Simulation summary

Ag2CdPbS2Se2 in Fmm2, +1.2% shear deformation between [100] and [010] | MS2 | density of states within about 0.2 eV of the Fermi level 0.089 states/eV per atom
Ru3Ni5 in Cmmm | TM | density of states within about 0.2 eV of the Fermi level 1.516 states/eV per atom
SnGeTe3 in R-3 | DFT-LDA | density of states within about 0.2 eV of the Fermi level 0.482 states/eV per atom
NbSnS2Se2 in C2/m | r2SCAN meta-GGA | density of states within about 0.2 eV of the Fermi level 0.414 states/eV per atom
Ta5Nb4 in I4/mmm, ε_[001] = +1.5%, uniaxial | DFT (PBEsol) | density of states within about 0.2 eV of the Fermi level 1.368 states/eV per atom | energy relative to the unstrained cell 1.817 meV/atom | uniaxial stress, positive in tension 2.356 GPa
V2CuGa in Ama2 | TASK | density of states within about 0.2 eV of the Fermi level 0.805 states/eV per atom
Ni2SSe in P-4m2, on the lattice of Pt2SSe | PBEsol+SOC | density of states within about 0.2 eV of the Fermi level 0.971 states/eV per atom | largest orbital moment on one atom, in size 0.021 μB
Y6SnGeC2 in Fm-3m | WC | density of states within about 0.2 eV of the Fermi level 0.409 states/eV per atom